- Sr2CuWO6 [I4/m]: LAK unit-cell volume (20 atoms) 255.7 Å³
- ThCr2Si2-type Pd$_{2}$BaAs$_{2}$ [No. 139]: r²SCAN+rVV10 unit-cell volume (Z = 2) 209.2 Å³
- LuP2O2N3 [P21/c]: r2SCAN unit-cell volume 382.1 Å³, number of formula units Z 4
- CaPt2In2 [P21/m]: r2SCAN unit-cell volume (Z = 2) 224.9 Å³, volume per atom 22.49 Å³
- Ta4Os2NiPdSn4 [I-4]: HSE06 unit-cell volume (24 atoms) 462.4 Å³
- SnHfS$_{2}$ [No. 166]: PBEsol unit-cell volume (hexagonal axes, Z = 3) 272.6 Å³, volume per atom 22.72 Å³
- TaHfCSi [No. 160]: r2SCAN unit-cell volume (hexagonal axes) 176.3 Å³, number of formula units Z 3, volume per atom 14.69 Å³
- SnAu$_{3}$ [No. 225]: HSEsol unit-cell volume 296.0 Å³, number of formula units Z 4, volume per atom 18.50 Å³
- ordered Hf$_{0.5}$Ti$_{0.5}$SeTe [No. 10]: rVV10 unit-cell volume 162.7 Å³, number of atoms in the cell 6
- MoZrN$_{2}$ [No. 166]: PET-OMat-S (machine-learned potential) unit-cell volume (hexagonal axes, Z = 3) 132.3 Å³, volume per atom 11.02 Å³
- Ti$_{2}$GeNiSi$_{2}$ [No. 5]: PBEsol unit-cell volume (12 atoms) 167.1 Å³, volume per atom 13.93 Å³
- GaY [No. 63]: PET-MAD-S 1.6 (machine-learned potential) unit-cell volume (8 atoms) 192.0 Å³
- TaW2MoAs4 [Pmm2]: PBEsol unit-cell volume (Z = 1) 129.2 Å³
- Nb$_{6}$LaK$_{2}$Cl$_{18}$ [No. 148]: r2SCAN unit-cell volume (hexagonal axes, 81 atoms) 1999 Å³
- InRh$_{4}$TiMg$_{2}$ [No. 123]: r2SCAN unit-cell volume (Z = 1) 120.1 Å³, volume per atom 15.01 Å³
- PbRh [No. 191]: r²SCAN0 unit-cell volume 122.2 Å³, number of formula units Z 3, volume per atom 20.36 Å³
- xenotime-type LaPO$_{4}$: SevenNet-0 (machine-learned potential) unit-cell volume (24 atoms) 337.0 Å³
- ScY$_{3}$Si$_{3}$ [No. 9]: r2SCAN unit-cell volume 3140 Å³, number of formula units Z 20
- SnGeHf$_{2}$O$_{8}$ [No. 35]: PBE unit-cell volume 288.0 Å³, number of formula units Z 2, volume per atom 12.00 Å³
- ZnPt$_{2}$Fe [No. 139]: r2SCAN unit-cell volume 112.8 Å³, number of atoms in the cell 8
- HgSr [No. 221]: LDA unit-cell volume 57.13 Å³, number of formula units Z 1
- HgAuPd$_{2}$ [No. 139]: r2SCAN unit-cell volume 134.6 Å³, number of atoms in the cell 8
- Mg$_{3}$Cs$_{2}$Te$_{4}$ [No. 72]: r²SCAN+rVV10 unit-cell volume (Z = 4) 1345 Å³
- Lu2TeS [R-3m]: PET-OMat-S (machine-learned potential) unit-cell volume (hexagonal axes) 280.7 Å³, number of formula units Z 3